formula	space group	case	method	remark	highest stable charge [e]	lowest stable charge [e]
h-BN	P63/mmc	Be on B's site	HSE	shallow levels aren't counted	0	-1